First-principles data

L12 CuPd3
functional: MEAM (force field)
conventional cell volume (4 atoms): 55.19 Å³

SnSi2 (I-4m2)
functional: GFN1-xTB (tight binding)
conventional cell volume (12 atoms): 301.7 Å³